At the r2SCAN+rVV10 level, CeTe2 (space group P4/nmm, No. 129) shows a nearest neighbours (Te–Te) of 3.19 Å and a nearest neighbours (Ce–Te) of 3.29 Å. At the r2SCAN+rVV10 level, TmTlTe2 (space group R-3m, No. 166) shows a nearest neighbours (Tm–Te) of 3.04 Å and a nearest neighbours (Tl–Te) of 3.43 Å. At the DFT-r2SCAN level, Pd8TiGe2 (space group C2/m, No. 12) shows a nearest neighbours (Pd–Ge) of 2.43 Å and a nearest neighbours (Ti–Pd) of 2.64 Å. At the DFT-r2SCAN level, Sn2CuPdLa (space group P4/nmm, No. 129) shows a nearest neighbours (Cu–Sn) of 2.55 Å, a nearest neighbours (Pd–Sn) of 2.67 Å and a nearest neighbours (La–Sn) of 3.45 Å. At the DFT-r2SCAN level, Ga3PtPd2Hf3 (space group P-6, No. 174) shows a nearest neighbours (Pd–Ga) of 2.58 Å, a nearest neighbours (Pt–Ga) of 2.68 Å, a nearest neighbours (Hf–Pt) of 2.76 Å and a nearest neighbours (Hf–Pd) of 2.78 Å. According to r2SCAN+rVV10, BaFrAsSe4 (space group P2_1/m, No. 11) has a nearest neighbours (As–Se) of 2.29 Å, a nearest neighbours (Ba–Se) of 3.26 Å and a nearest neighbours (Fr–Se) of 3.73 Å. At the r2SCAN+rVV10 level, PuPb2NaBr8 (space group P-1, No. 2) shows a nearest neighbours (Pu–Br) of 2.87 Å, a nearest neighbours (Pb–Br) of 2.93 Å and a nearest neighbours (Na–Br) of 2.94 Å. At the r2SCAN+rVV10 level, IrY4TeSe2 (space group P2/m, No. 10) shows a nearest neighbours (Y–Ir) of 2.77 Å, a nearest neighbours (Y–Se) of 2.87 Å and a nearest neighbours (Y–Te) of 3.03 Å. According to DFT-r2SCAN, FeMn8Nb3 (space group P3m1, No. 156) has a nearest neighbours (Mn–Mn) of 2.38 Å, a nearest neighbours (Nb–Mn) of 2.82 Å and a nearest neighbours (Nb–Fe) of 2.83 Å. According to DFT-r2SCAN, Al3Ag2Ba2 (space group C2/m, No. 12) has a nearest neighbours (Al–Al) of 2.60 Å, a nearest neighbours (Ag–Al) of 2.67 Å and a nearest neighbours (Ba–Ag) of 3.42 Å. At the DFT-r2SCAN level, Nd5Ge3C (space group P63/mcm) shows a nearest neighbours (Nd–C) of 2.59 Å and a nearest neighbours (Nd–Ge) of 3.15 Å. According to DFT-r2SCAN, SnAu2Tb2 (space group P4/mbm, No. 127) has a nearest neighbours (Au–Au) of 2.83 Å, a nearest neighbours (Tb–Au) of 2.94 Å and a nearest neighbours (Au–Sn) of 3.10 Å. At the DFT-r2SCAN level, VMn2Pd6 (space group Fmmm) shows a nearest neighbours (Mn–Pd) of 2.67 Å and a nearest neighbours (V–Pd) of 2.67 Å. At the DFT-r2SCAN level, Au5Ga2Sn2 (space group C2/m) shows a nearest neighbours (Au–Ga) of 2.59 Å and a nearest neighbours (Au–Sn) of 2.81 Å. At the DFT-r2SCAN level, Ga6Rh7La4 (space group Im-3m, No. 229) shows a nearest neighbours (Rh–Ga) of 2.60 Å and a nearest neighbours (La–Rh) of 3.05 Å. At the DFT-r2SCAN level, InZn5La2 (space group Cmcm, No. 63) shows a nearest neighbours (Zn–Zn) of 2.56 Å, a nearest neighbours (Zn–In) of 2.68 Å and a nearest neighbours (La–Zn) of 3.16 Å. According to DFT-r2SCAN, Cu9Mn3Ce2As7 (space group P-6, No. 174) has a nearest neighbours (Cu–As) of 2.42 Å, a nearest neighbours (Mn–As) of 2.59 Å and a nearest neighbours (Ce–As) of 3.05 Å. According to r2SCAN+U, Nb2FeBa3O9 (space group C2/m, No. 12) has a nearest neighbours (Nb–O) of 1.92 Å, a nearest neighbours (Fe–O) of 2.13 Å and a nearest neighbours (Ba–O) of 2.88 Å. According to DFT-r2SCAN, RuMnNbTa (space group P4mm, No. 99) has a nearest neighbours (Ta–Mn) of 2.63 Å, a nearest neighbours (Nb–Mn) of 2.65 Å and a nearest neighbours (Ta–Ru) of 2.71 Å. At the r2SCAN+rVV10 level, CuC6O6S2F4·6H2O (space group P-1) shows a nearest neighbours (H–O) of 0.97 Å, a nearest neighbours (C–F) of 1.33 Å, a nearest neighbours (C–C) of 1.39 Å, a nearest neighbours (O–S) of 1.45 Å and a nearest neighbours (Cu–O) of 1.95 Å. At the r2SCAN+rVV10 level, UAgBr6 (space group C2, No. 5) shows a nearest neighbours (U–Br) of 2.68 Å and a nearest neighbours (Ag–Br) of 2.74 Å. According to r2SCAN+rVV10, Ni3Te4 (space group R-3m, No. 166) has a nearest neighbours (Ni–Ni) of 2.46 Å and a nearest neighbours (Ni–Te) of 2.49 Å. According to DFT-r2SCAN, CsRbSeO3 (space group P-3m1) has a nearest neighbours (Se–O) of 1.70 Å, a nearest neighbours (Rb–O) of 2.81 Å and a nearest neighbours (Cs–O) of 3.29 Å. At the DFT-r2SCAN level, orthorhombic SnCa2 shows a nearest neighbours (Ca–Sn) of 3.14 Å. According to r2SCAN+rVV10, K5AuO2At2 (space group Pbam) has a nearest neighbours (Au–O) of 2.03 Å, a nearest neighbours (K–O) of 2.65 Å and a nearest neighbours (K–At) of 3.56 Å. According to DFT-r2SCAN, Rb2SiO3 (space group P2_1/c, No. 14) has a nearest neighbours (Si–O) of 1.60 Å and a nearest neighbours (Rb–O) of 2.73 Å. According to r2SCAN+rVV10, GdK3At6 (space group C2, No. 5) has a nearest neighbours (Gd–At) of 3.16 Å and a nearest neighbours (K–At) of 3.50 Å. At the r2SCAN+U level, CrGaIn2O6 (space group R3, No. 146) shows a nearest neighbours (Ga–O) of 1.95 Å, a nearest neighbours (Cr–O) of 1.98 Å and a nearest neighbours (In–O) of 2.11 Å. According to DFT-r2SCAN, Ni2CoSe4 (space group C2/m) has a nearest neighbours (Ni–Se) of 2.39 Å and a nearest neighbours (Co–Se) of 2.42 Å. At the DFT-r2SCAN level, Li-natrolite (Li2Al2Si3O10·2H2O) shows a nearest neighbours (H–O) of 0.97 Å, a nearest neighbours (Si–O) of 1.61 Å, a nearest neighbours (Al–O) of 1.74 Å and a nearest neighbours (Li–O) of 2.08 Å. According to DFT-r2SCAN, AlIn3Sc12 (space group P4/mmm, No. 123) has a nearest neighbours (Sc–Al) of 3.14 Å, a nearest neighbours (Sc–Sc) of 3.14 Å and a nearest neighbours (Sc–In) of 3.19 Å. According to DFT-r2SCAN, CoCa3Sr (space group P2_1/m, No. 11) has a nearest neighbours (Co–Co) of 2.28 Å, a nearest neighbours (Ca–Co) of 2.87 Å and a nearest neighbours (Sr–Ca) of 3.95 Å.